Computed values

Crystal & Symmetry & Case & Functional & Remark & Result & lab value \\
\hline
Cu2HgGeS2Te2 & Fmm2 & Zn substituting for Cu, 1 in 8 & vdW-DF-cx & - & density of states within about 0.4 eV of the Fermi level 0.157 states/eV per atom & - \\
VWIrPt & Pmmm & - & r²SCAN & - & states at the Fermi level per eV per atom of its element (V 3d) 0.80; states at the Fermi level per eV per atom of its element (W 5d) 0.56; states at the Fermi level per eV per atom of its element (Ir 5d) 0.26; states at the Fermi level per eV per atom of its element (Pt 5d) 0.19 & - \\
ScZr9Al2 & P4/mmm & - & r²SCAN & - & shear modulus 47 GPa; Young's modulus 122 GPa & - \\
chalcopyrite zinc silicon arsenide & No. 122 & - & r²SCAN & - & electronic permittivity by r2SCAN 10.91 & electronic permittivity = 10.475 (along c) \\
Rh2Si–Si (001) interface, with O segregation & - & - & r²SCAN with HSE06 band edges & this method failed its lab check & electron barrier 0.59 eV; hole barrier 0.53 eV & - \\
K2IrCl2Br4 & No. 12 & - & HSE & - & largest spin moment on one atom 0.669 μB & - \\
La-Fe compound La2Fe17 & No. 166 & +1% biaxial strain in the (0001) plane & r²SCAN & - & net magnetic moment 2.21 μB per atom & - \\
NaCl-type cesium hydride & - & - & rVV10 & - & isotropic shear modulus 7.63 GPa; isotropic Young's modulus 18.8 GPa; isotropic Poisson's ratio 0.230; elastic constant C11 30.0 GPa; elastic constant C12 2.4 GPa; elastic constant C13 2.4 GPa & - \\